HSE06 with spin–orbit coupling predicts that p-type transport in tetragonal MgGa2SiN4 [I-42m] has a maximum power factor per unit relaxation time (PF/τ) at room temperature of 30 ×10¹⁰ W/(m K² s), a maximum power factor per unit relaxation time (PF/τ) at 600 K of 68 ×10¹⁰ W/(m K² s) and a maximum power factor per unit relaxation time (PF/τ) at 900 K of 82 ×10¹⁰ W/(m K² s).
r²SCAN predicts that tetragonal La2AuIn [P4/mmm] (remark: metallic, and in good metals electrons carry most of the heat) has a Pugh's ductility index (B/G) of 2.88, a P-wave velocity VP of 3.20 km/s, a shear wave velocity of 1.56 km/s, an average sound velocity of 1.75 km/s, a Debye temperature TD of 170 K and a minimum lattice contribution to the thermal conductivity of 0.37 W/(m K).
r²SCAN predicts that triclinic C12H34B12N4 [P-1] has a non-SOC r2SCAN band gap of 4.91 eV.
r²SCAN gives the (001) surface plane of tetragonal CaRu2As2 [I4/mmm] (terminated by a half-occupied layer of Ca, with As beneath) an isotropic surface stress f (tensile positive) of 1.3 N/m.